First-principles data

N on O's site next to interstitial H in rutile GeO2 (P42/mnm) was studied in HSE06 (remark: N_O–H_i(+4) may not be converged), where its transition level (+4/+1) above Ev equals 0.13 eV and its transition level (+4/+1) below Ec equals 3.61 eV.
Within WC, monoclinic Rb2InGaAs2O (Cm) (at 1 GPa) is found to have an electron effective mass m* of 0.14 m_e.
Ti3GaN (Cmcm) was studied in r2SCAN, where its volume equals 13.5 Å3/atom.
Within r2SCAN, monoclinic Y6AsP2S3 (C2/m) is found to have a bulk modulus K of 91 GPa.
Within r2SCAN+rVV10, orthorhombic Y5AuSb2 (Pnma) is found to have a Bader partial charge averaged over Y sites of 1.41 e, a Bader partial charge averaged over Au sites of -2.84 e and a Bader partial charge averaged over Sb sites of -2.08 e.
Within r2SCAN+rVV10, monoclinic CsCuHgS2 (P2/c) is found to have a Cs 5p orbital occupancy per atom of 6.0, a DOS-weighted average of E − E_VBM over occupied Cs 5p states of -8.47 eV, a Cu 3d orbital occupancy per atom of 9.7, a DOS-weighted average of E − E_VBM over occupied Cu 3d states of -1.60 eV, a Hg 5d orbital occupancy per atom of 10 and a DOS-weighted average of E − E_VBM over occupied Hg 5d states of -6.72 eV.
Within r2SCAN+rVV10 shifted to the HSE06 gap, triclinic C9H12CuN4O4 (P-1) is found to have an optical absorption edge at 1 μm⁻¹ (direct transitions only) of 3.95 eV, a calculated E_onset − Eg of 0.00 eV, an optical absorption edge at 10 μm⁻¹ (direct transitions only) of 3.95 eV, a direct absorption coefficient at 589 nm of 0.00 per μm and a η_max of an ideal 0.5 μm thick solar cell (direct transitions only) of 0.0 %.
Within r2SCAN+rVV10, Y2Br2Cl (C2/m) is found to have a heat of formation of -1.93 eV/atom.
Within PBEsol+DMFT, L21 FeCo2Ga is found to have a maximum long-time d-shell magnetic moment in the paramagnetic phase of 2.601 μ_B and a maximum short-time (τ = 0) d-shell moment of 2.803 μ_B.
Within r2SCAN, trigonal MgCu8In3 (P3m1) is found to have a density of electronic states g(E) within roughly 0.4 eV on either side of the Fermi level of 0.248 states/eV per atom.
Within r2SCAN+D3, TiCoSn (F-43m) is found to have a Ti spin moment of 0.24 μ_B and a Co spin moment of 1.11 μ_B.
Sc4Al3N7 (R-3m) was studied in PET-OMat-S (machine-learned potential), where its heat of formation equals -1.59 eV/atom.
Within r2SCAN+rVV10, In2Te5(I) is found to have a DOS-weighted average of E − E_VBM over occupied Te 5p states of -2.35 eV.
The V_Si defect in tetragonal AgCuCdSiS4 (I-4) was studied in r2SCAN with HSE06 band edges, where its unpaired-spin count for q = +2 equals 0.00, its unpaired-spin count for q = -1 equals 1 and its unpaired-spin count for q = -3 equals 1.
Within r2SCAN, hexagonal ZnWN2 (P63mc) is found to have an elastic stiffness C11 of 497 GPa, an elastic stiffness C12 of 151 GPa, an elastic stiffness C13 of 115 GPa, an elastic stiffness C33 of 682 GPa and an elastic stiffness C44 of 73.1 GPa.
Within r2SCAN, PrB3O6 (C2/c) is found to have an electron Fröhlich coupling constant of 4.56, an electron polaron binding energy of 362 meV, a Fröhlich electron-phonon coupling parameter for holes of 4.78, a h⁺ polaron binding energy of 370 meV and an averaged LO-phonon energy ELO of 73 meV.